Ir9HgSn8Sb2 [P-3m1] by DFT-r2SCAN -> unit cell volume 405.4 Å³, number of formula units Z 1
HfSn2Se4 [Pbam] by r2SCAN+rVV10 -> unit cell volume (Z = 2) 397.6 Å³
L12 PtAu3 [Pm-3m] by PET-OMAD-S (machine-learned potential) -> volume of the unit cell 65.49 Å³, number of atoms in the cell 4
AuAg [P-3m1] by DFT-r2SCAN -> volume of the conventional unit cell (4 atoms) 69.79 Å³, volume per atom 17.45 Å³